First-principles data

Within r²SCAN+U, TbCrO4 (Cmc2_1) is found to have a unit cell volume of 271.9 Å³ and a number of atoms in the cell of 24.

Within r2SCAN meta-GGA, CdCN2 (I-4m2) is found to have a cell volume of 133.8 Å³ and a number of formula units Z of 2.

CsMn(NO2)3 (R3) was studied in r²SCAN+U, where its cell volume (hexagonal axes) equals 459.4 Å³ and its number of formula units Z equals 3.

Zr6NiTe2 (P-62m) was studied in DFT-LDA, where its volume of the unit cell equals 181.4 Å³ and its number of atoms in the cell equals 9.